crystal & space group & case & functional & remark & result \\
\hline
MoS$_2$ & P6$_3$/mmc, #194 & $\mathrm{H_{i}}$ defect & r2SCAN+rVV10 with HSE06 band edges & The perfect crystal gains by a distortion that a defect or a carrier set off in another calculation, so it is probably unstable at 0 K, and these numbers are for the undistorted form & E(0/+) - E$_{VBM}$ 1.27 eV; E$_{CBM}$ - E(0/+) 0.47 eV; E(−/0) - E$_{VBM}$ 1.42 eV; E$_{CBM}$ - E(−/0) 0.33 eV \\
Zn$_2$SnSiP$_4$ & I-4, #82 & $\mathrm{Li_{Zn}}$ defect, direct coordinates 0 0.5 0.25, Wyckoff symbol 2c & r2SCAN with HSE06 band edges & - & E(−/0) - E$_{VBM}$ 0.04 eV; E$_{CBM}$ - E(−/0) 1.91 eV \\